Calculated properties

According to Tersoff (force field), Si$_{3}$C (space group C2/m, No. 12) (+1.5% biaxial strain in the (001) plane, other dimensions held) has a lowest Γ-point phonon frequency excluding acoustic modes (imaginary reported as negative) of 153.4 1/cm.
At the HSE06 hybrid DFT level, Al on Mg's site in Mg3N2 (space group Ia-3) (remark: further charges may be stable) shows an E(+/0) - E$_{VBM}$ of 2.72 eV and an E$_{CBM}$ - E(+/0) of 0.03 eV.